Formula & Space group & Case & Theory & Result \\
\hline
Hf$_2$V & P4/nmm, no. 129 & - & MS0 & atomic volume 18.8 Å³/atom \\
Ba2Pt3Ge5 & Ibam & (321) surface & r²SCAN & work function 3.58 eV \\